We ran r²SCAN on ZrMoAl₆ in P4/mmm and found that its quadrupole coupling size (Mo) is 7.77 MHz and its highest NQR line (Mo) is 2.33 MHz.
When Y₄ZnInO in Cmcm is calculated with r²SCAN, the quadrupole coupling size (In) is 17.1 MHz, the highest NQR line (In) is 2.65 MHz, the field gradient Vzz (O) is 3.98 ×10²¹ V/m², the field gradient's asymmetry (O) is 0.01, the quadrupole coupling size (O) is 2.46 MHz and the highest NQR line (O) is 0.739 MHz.